r2SCAN predicts that rhombohedral Zn15Mg2Ca2 (R-3m) has a shear modulus of 43.4 GPa, a Young's modulus of 109 GPa, a Poisson ratio of 0.25, a density of 5.90 g/cm³, a hydrostatic bulk modulus of 72.2 GPa and a universal anisotropy index of 0.14. r2SCAN predicts that inverse Heusler CoFe2Si has a shear modulus of 111 GPa and a Young's modulus of 285 GPa. r2SCAN predicts that tetragonal Ca2SrSbI3 (P4/mmm) has a shear modulus of 18 GPa and a Young's modulus of 44 GPa. r2SCAN+U predicts that Sr2Co2O5 (Pnma) has a shear modulus of 54 GPa and a Young's modulus of 140 GPa.